Calculated properties

Task: estimate the r2SCAN result for Mn5Ga2B2 (Cmce).
Answer: density of states at the Fermi level 0.32 per eV per atom

Task: estimate the r2SCAN result for Ni3Rh3Se8 (No. 166).
Answer: density of states at the Fermi level 0.54 per eV per atom

Q: What does r2SCAN give for HoMg2 (P63/mmc)?
A: The density of states at the Fermi level is 0.88 per eV per atom.

Q: What does r2SCAN give for Sr2PtZn4Ga3 (No. 115)?
A: The density of states at the Fermi level is 0.35 per eV per atom.

Task: estimate the r2SCAN result for Sc3TaFe8 (No. 160).
Answer: density of states at the Fermi level 0.34 per eV per atom

Q: What does r2SCAN give for Ca2PdAuAs2 (No. 187)?
A: The density of states at the Fermi level is 0.21 per eV per atom.

Task: estimate the r2SCAN result for HfZr3N (No. 221).
Answer: density of states at the Fermi level 0.87 per eV per atom

Q: What does r2SCAN give for CaPtAuGe2 (P4/nmm)?
A: The density of states at the Fermi level is 0.39 per eV per atom.

Q: What does r2SCAN give for Ba5Sr2Mg (Pmc21)?
A: The density of states at the Fermi level is 0.91 per eV per atom.

Q: What does r2SCAN+rVV10 give for AuAlSe2 (No. 11)?
A: The density of states at the Fermi level is 0.062 per eV per atom.

Task: estimate the r2SCAN result for Ba2Au7Sb (No. 115).
Answer: density of states at the Fermi level 0.30 per eV per atom

Q: What does r2SCAN give for YIrAl11 (No. 12)?
A: The density of states at the Fermi level is 0.39 per eV per atom.

Q: What does r2SCAN give for YScHf2As4 (P2/m)?
A: The density of states at the Fermi level is 0.40 per eV per atom.

Q: What does r2SCAN give for Sr2Au3GaAl4 (No. 115)?
A: The density of states at the Fermi level is 0.42 per eV per atom.

Task: estimate the r2SCAN result for Pd8AsS2 (No. 12).
Answer: density of states at the Fermi level 0.57 per eV per atom

Task: estimate the r2SCAN result for Hf3RhPd2Al3 (No. 189).
Answer: density of states at the Fermi level 0.59 per eV per atom